DFT results

- Ag8Zn3Al2 in C2/m: r2SCAN average Bader volume per Ag atom 20.0 Å3, average Bader volume per Zn atom 14.7 Å3, average Bader volume per Al atom 10.4 Å3